Calculated properties

Calculations on rhombohedral Pb2GeSi in #160 with PET-MAD-S 1.6 (machine-learned potential) yield a volume of the unit cell (hexagonal axes) of 745.5 Å³ and a number of atoms in the cell of 24.
Calculations on InGaSbAs in R3m with PBE+D3(BJ) yield a volume of the unit cell (hexagonal axes) of 348.8 Å³ and a number of formula units Z of 3.
Calculations on triclinic C16H24Cl2N2O4 in #2 with HSE06+D3 yield a volume of the unit cell (Z = 1) of 417.5 Å³.
Calculations on orthorhombic CaMgCu in #62 with DFT-r2SCAN yield a volume of the unit cell of 271.6 Å³ and a number of atoms in the cell of 12.